Ag4Ir3Nb(SO4)8 (C2/m); r2SCANh (remark: the magnetic order is undecided); maximum local magnetic moment 1.04 Bohr magnetons; saturation magnetisation μ_0M_s 0.04 T
trigonal tungsten chromium iron germanide (W₃CrFe₆Ge₂) (#156); r2SCAN; maximum local magnetic moment 2.65 Bohr magnetons; saturation magnetisation μ_0M_s 1.21 T; magnitude of the spin polarisation P at the Fermi energy 53 %; energetic preference for ferromagnetism over the lowest-lying alternative ordering 13 meV per magnetic atom